1. pyrochlore Sc2Si2O7 in Fd-3m, under 2 GPa: PBEsol (remark: doubtful: two programs disagree under PBEsol) lowest ω_opt(Γ) (< 0 if imaginary) 14.47 cm⁻¹
2. NbWSi4 in C2/m: r2SCAN elastic stiffness constant C46 0.1 GPa
3. PuMoB4 in Pbam, (100) surface, ending in B over PuMoB2: r2SCAN perpendicular relaxation of the outermost boron atoms away from the slab's central plane -0.47 angstrom
4. SrAl2O4 in P21: r²SCAN+D3(BJ) lowest ω_opt(Γ) (< 0 if imaginary) 72.14 cm⁻¹, average electronic part of the relative permittivity 2.763, orientationally averaged refractive index in the long-wavelength limit 1.662; vs expt.: refractive index = 1.649 (at 589 nm, least principal value)
5. BaAu2AlGe in P4/nmm: r2SCAN barium 5d density of states at the Fermi energy per eV per barium atom 0.54, gold 5d density of states at the Fermi energy per eV per gold atom 0.11, aluminum 3p density of states at the Fermi energy per eV per aluminum atom 0.52, germanium 4s density of states at the Fermi energy per eV per germanium atom 0.035, germanium 4p density of states at the Fermi energy per eV per germanium atom 0.62
6. Y3AsSe2 in C2/m, spin-orbit: if heavy: phonons alone in r²SCAN, at 300 K resistivity due to electron-phonon scattering at room temperature 23.77 uOhm cm, electron mean free path λ at room temperature (r2SCAN, with any SOC correction) 7.3 nm
7. Ca5YGa6 in Immm: r2SCAN reflectance (λ = 450 nm) 60 %, reflectance (λ = 550 nm) 61 %, reflectance (λ = 633 nm) 60 %, reflectance (λ = 650 nm) 60 %
8. MgB2C2 in Cmce, p-type transport: HSE06+SOC maximum PF/τ at room temperature 37 ×10¹⁰ W/(m K² s), maximum PF/τ at 600 K 71 ×10¹⁰ W/(m K² s), maximum PF/τ at 900 K 110 ×10¹⁰ W/(m K² s)
9. SrV2O6 in P-31m: r2SCAN computed energy band gap 1.93 eV
10. WCo5Pt6(0 1 0) surface in Cmmm, t_film = 11.3 Å: r2SCAN near-Fermi-level density of states (DOS, window half-width ≈ 0.2 eV) 0.695 states/eV per atom, spin polarization around the Fermi energy -39.02 %, largest atomic spin magnetic moment 2.135 Bohr magnetons
11. Rb4PaPu3S8 in R-3m: HSE06 computed energy band gap 0.00 eV
12. Co5PtS8 in F-43m, T = 300 K: r2SCAN 3rd-order/2nd-order force ratio in percent for thermal displacements with classical statistics 17, % of heat-carrying phonon scattering from 4ph processes 4, coherences' conductivity κ_C as a percentage of total lattice thermal conductivity 2
13. C22H18CuLu2N2O18 in P-1: r²SCAN+rVV10 elastic stiffness constant C11 37.4 GPa, elastic stiffness constant C12 13.5 GPa, elastic stiffness constant C13 23.1 GPa, elastic stiffness constant C22 33.2 GPa, elastic stiffness constant C23 14.0 GPa, elastic stiffness constant C33 40.5 GPa
14. PdTi2Se6 in C2/m: r²SCAN+rVV10 average interband contribution to Im(ε) in the 800–2500 nm range 12
15. MgCdZn4O6 in C2/m: PBEsol (remark: without LO-TO splitting) highest optical phonon frequency at Γ 539 cm⁻¹
16. Rb2ZrCl6 in R-3, +1.2% biaxial strain parallel to (11-20): rVV10 E_strained − E_unstrained 0.864 meV atom⁻¹, mean in-plane stress (negative in compression) 0.397 GPa
17. Nb3RuN4 in P-3m1: PET-MAD-S 1.6 (machine-learned potential) bulk modulus 275 GPa
18. AlGa2AsO7 in Cm: r2SCAN electron band mass 0.35 m₀
19. C28H10F8Se4 in P21/c, with the lattice vectors of C28H10F8S4: r²SCAN+D3(BJ) computed energy band gap 1.49 eV
20. Cd2Zn2Se3Te in C2: PBEsol average volume per atom 26.5 A^3/atom
21. Bi2TeSeBr2 in P3m1: r²SCAN+rVV10 average volume per atom 33.3 A^3/atom
22. C15 LaRh2 in Fd-3m, (100) surface, ending in half a plane of La over 2 Rh: r2SCAN specific surface energy 1.59 J/m^2
23. PtGe in C2/m: r2SCAN elastic stiffness constant C11 167 GPa, elastic stiffness constant C12 114 GPa, elastic stiffness constant C13 131 GPa, elastic stiffness constant C22 178 GPa, elastic stiffness constant C23 150 GPa, elastic stiffness constant C33 273 GPa
24. AuO in C2/c: HSE06+SOC σ/τ (undoped, best-conducting axis, 300 K) 3.4 ×10¹⁸ per Ω m s, σ/τ (undoped, best-conducting axis, 600 K) 17 ×10¹⁸ per Ω m s, σ/τ (undoped, best-conducting axis, 900 K) 34 ×10¹⁸ per Ω m s, σ_2/τ (undoped, 300 K) 1.0 ×10¹⁸ per Ω m s, σ_2/τ (undoped, 600 K) 4.8 ×10¹⁸ per Ω m s, σ_2/τ (undoped, 900 K) 9.3 ×10¹⁸ per Ω m s
25. MgZnTe2 in I-42d: HSE06 average volume per atom 31.3 A^3/atom
26. HgTeI in C2/m: HSE06, on the structure from r²SCAN+rVV10, of the electrons alone, at long wavelengths refractive index from the HSE06 hybrid functional 2.792, HSE06-calculated refractive-index anisotropy Δn 0.595
27. AuSb4 in P21/c: r²SCAN+rVV10 unscreened Drude plasma frequency ħω_p 3.76 eV, minimum unscreened plasma energy over polarizations 3.59 eV, energy of the lowest-lying plasmon 15.06 eV, α_s (opaque sample) 41 %, visible transmittance T_vis at a film thickness of 10 nm 19 %, energy width ΔE of the hyperbolic window 0.00 eV
28. CuCrP2S6 in P21/c: r²SCAN+rVV10 K/μ 1.68, longitudinal sound velocity 4.68 km/s, shear sound velocity 2.70 km/s, Debye sound velocity v_D 3.00 km/s, Debye temperature T_D 330 K, minimal lattice thermal conductivity (k_min) 0.77 W/m-K
29. La2Pt2Te in P4/mbm: r²SCAN+rVV10 reflectance (λ = 450 nm) 46 %, reflectance (λ = 550 nm) 44 %, reflectance (λ = 633 nm) 51 %, reflectance (λ = 650 nm) 52 %
30. rhombohedral CuRhO2(10-14) on a chalcopyrite AgAlTe2(101) substrate: r²SCAN+rVV10 minimum atom–atom distance between film and substrate 1.77 angstrom
31. Sr3FeVReO9 in P4mm: r2SCAN heat of formation -2.60 eV per atom
32. CsGa3S5 in P21/c: r²SCAN+rVV10 per-axis rms displacement of Cs atoms from equilibrium at 0 K 0.051 angstrom, per-axis rms displacement of Ga atoms from equilibrium at 0 K 0.045 angstrom, per-axis rms displacement of S atoms from equilibrium at 0 K 0.056 angstrom